Li2Cd2S3 in R-3m, #166; HSE06+D3; net spin moment: 0.00 Bohr magnetons per atom
La3BiO6 in P2_1/m, #11; HSE06; net spin moment: 0.00 Bohr magnetons per atom
CaLu3BiSi3O13 in P-3, #147; r2SCAN; net spin moment: 0.00 Bohr magnetons per atom
SrNiP2O7 in P2_1/c, #14; r²SCAN+U; net spin moment: 0.00 Bohr magnetons per atom
BaCrF6 in R-3m, #166, (0001) biaxial strain, ε = +1%; r²SCAN+rVV10; net spin moment: 0.25 Bohr magnetons per atom
YTiO3 in P1, #1; r²SCAN+U; net spin moment: 0.00 Bohr magnetons per atom; vs measured: YTiO3 (phase not stated): saturation moment per atom 0.168 μB (single crystal, 4.2 K)
Li8NbO6 in P-1, #2; r2SCAN; net spin moment: 0.00 Bohr magnetons per atom
YGaMoO6 in P2_1/c, #14; r²SCAN+rVV10; net spin moment: 0.00 Bohr magnetons per atom